Laves phase Ni3SiTi2 by r2SCAN → density 6.71 g/cm³, energy above competing phases 19 meV/atom, cohesive energy 5.30 eV/atom, states at Fermi level 0.86 per eV per atom
BaSr3Zr4O12 (space group Pm) by r²SCAN shifted to the HSE06 gap → refractive index at long wavelengths 2.00, electronic permittivity 3.99, refractive index at 589 nm 2.04, birefringence at long wavelengths 0.012, birefringence at 589 nm 0.012, Abbe number 37
wurtz-kesterite CoLi2S4Sn by r²SCAN and PBEsol+U → electronic permittivity 5.65, ionic permittivity 2.31, refractive index 2.38, birefringence 0.074, reflectance below the gap 0.166, electronic polarisability 24.6 Å³ per formula unit
Si (111) covered by MoSi2, with segregated Ba by r2SCAN → interface energy 1.55 J/m²
orthorhombic Ba2GaInS5 (space group Cmc2_1), temp. 300 K by r²SCAN+rVV10 → frequency below which heat is carried in 100 nm grains (50%) 42 cm-1, frequency below which heat is carried in 100 nm grains (90%) 197 cm-1
P42/nmc HfO2(101) on F-43m CdTe(110) by r²SCAN+rVV10 with HSE06 band edges → valence offset (film less substrate) -3.26 eV, conduction offset (film less substrate) 1.75 eV
Zr2Ni2AlBi (space group I-42d) by r2SCAN (remark: signs depend on the cell's orientation) → piezoelectric strain coefficient (d14) -0.9 pC/N, piezoelectric strain coefficient (d36) -0.2 pC/N
sodalite (Al3ClNa4O12Si3) by r2SCAN → highest phonon frequency 1081 cm-1, mean phonon frequency 448 cm-1, Debye temperature of the mean phonon frequency 859 K, widest phonon gap 184 cm-1, zero point energy 83.2 meV/atom, isochoric specific heat at 298 K 0.811 J/(g K)
orthorhombic SScSe2 (space group Cmcm) by r²SCAN+rVV10 → formation energy -1.2 eV per atom
Ti4Ru5Zn (space group P4/mmm) by r2SCAN → superconducting temperature at other mu star (0.10) 0.00 K, superconducting temperature at other mu star (0.16) 0.00 K
cubic Sb3Tb4 (space group I-43d) by r²SCAN+rVV10 → elastic constant (C11) 137 GPa, elastic constant (C12) 42.9 GPa, elastic constant (C44) 29.5 GPa
tetragonal Ba2OTe (space group P4/nmm) by r²SCAN+rVV10 → density 5.48 g/cm³, energy above competing phases -47 meV/atom, cohesive energy 4.97 eV/atom
orthorhombic AgBaLaSeTe2 (space group Cmcm), temp. 300 K by r²SCAN+rVV10 → lattice thermal conductivity within one 100 nm grain (a) 1.6 W/(m K), lattice thermal conductivity within one 100 nm grain (b) 0.91 W/(m K), lattice thermal conductivity within one 100 nm grain (c) 1.2 W/(m K)
trigonal BiK3O9Ta2 (space group P-3m1), (0001)-plane biaxial strain: +1.5% by HISS → calculated band gap 4.0 eV
trigonal Mg2P2Zn (space group P3m1), zinc vacancy, at the allowed chemical potentials that minimize its formation energy by r²SCAN with HSE06 band edges (remark: further charges may be stable) → formation energy with Fermi level at valence band top (charge +4) 1.98 eV, formation energy with Fermi level at valence band top (charge +3) 2.20 eV, formation energy with Fermi level at valence band top (charge +2) 2.04 eV, formation energy with Fermi level at valence band top (charge +1) 2.96 eV, formation energy with Fermi level at valence band top (charge -2) 2.31 eV
monoclinic NiO7P2Sr (space group P2_1/c) by r²SCAN+U → shear modulus 43.2 GPa, Young's modulus 108 GPa, Poisson ratio 0.25, density 3.85 g/cm³, hydrostatic bulk modulus 70.6 GPa, universal anisotropy index 0.40
rhombohedral Bi2S2Te (space group R-3m), isolated sheet, 1L by MACE-MPA-0+D3(BJ) (machine-learned potential) → cleavage energy 0.3 J/m²
(100)-oriented cubic K3SbSe3 surface (space group P2_13), Se termination above 2 K, from the bulk band edges by HSE06 → surface ionization energy 4.7 eV
tetragonal Co7Fe2Mn5 (space group P4/mmm) by PBEsol → bulk modulus 220 GPa
orthorhombic ClCuHgS (space group Pbam) by r²SCAN+rVV10 shifted to the HSE06 gap → calculated onset above band gap 0.36 eV, onset of direct absorption at 10 per μm 2.92 eV, direct absorption at 589 nm 0.64 per μm, efficiency of an ideal solar cell 0.5 μm thick by direct absorption 18.1 %
trigonal Br9Cs3Mn2Rb (space group P-3m1) by r2SCAN → Curie temperature 199 K, mean field temperature 438 K, Curie Weiss temperature 438 K, magnon bandwidth 83 meV
beta-N4Si3 (space group P6_3/m), manganese at an interstitial site by r²SCAN with HSE06 band edges → zero phonon line (electron capture at charge +2) 2.99 eV, relaxation energy (electron capture at charge +2) 0.56 eV, mean phonon energy (electron capture at charge +2) 88 meV, lower bound on the Huang Rhys factor (electron capture at charge +2) 6.3, classical barrier to nonradiative capture (electron capture at charge +2) 2.67 eV, emission peak if radiative (electron capture at charge +2) 2.44 eV
Dy3WO6(BO3) (space group P63) by r2SCAN → mean Bader basin volume (Dy) 13.1 Å³, mean Bader basin volume (W) 8.8 Å³, mean Bader basin volume (B) 1.4 Å³, mean Bader basin volume (O) 12.8 Å³
orthorhombic Ca2S5Sn2 (space group Cmc2_1) by r²SCAN+rVV10 → bulk over shear modulus 1.96, longitudinal sound speed 3.49 km/s, transverse sound speed 1.93 km/s, mean sound speed 2.15 km/s, Debye temperature 218 K, minimum lattice thermal conductivity 0.48 W/(m K)